First-principles data

Within WC, RuO₂ (ruthenium oxide) (#136) is found to have a cell volume V (6 atoms) of 62.13 Å³. HfAgZn2 (Fm-3m) was studied in DFT (LDA), where its conventional cell volume equals 243.0 Å³ and its number of formula units Z equals 4.